Simulation summary

LDA gives ordered Ga₀.₅Al₀.₅As₀.₇₅Sb₀.₂₅ (#35) a directionally averaged hole effective mass (harmonic mean) of 0.129 m_e, a VRH shear modulus G of 39.07 GPa, an E_VRH of 98.83 GPa, a VRH Poisson's ratio of 0.265 and a Vickers hardness (empirical model) of 5.899 GPa.